crystal, space group, system, theory, result
LuBiO4, C2/c, "neutral V_Lu, Lu-rich", r2SCAN meta-GGA, unrelaxed formation energy 16.69 eV; change of net moment 1 μB
Hf3Ge2, P4/mbm, "neutral Hf vacancy, site 2a at 0 0 0, Hf-rich", r2SCAN meta-GGA, unrelaxed formation energy 3.41 eV